DFT results

[DFT-PBEsol] Co₄PdZn₅ (space group P2₁): net magnetic moment = 4.75 μB/formula unit
[r2SCAN+rVV10] CsBiO₂ (space group C2/c): net magnetic moment = 0.00 μB/formula unit
[r2SCAN+U] gamma-Ti3O5 (space group C2/c) (remark: the magnetic order is undecided): net magnetic moment = 2.0 μB/formula unit
[DFT-r2SCAN] La₄Sn₂N (space group P2₁/m): net magnetic moment = 0.86 μB/formula unit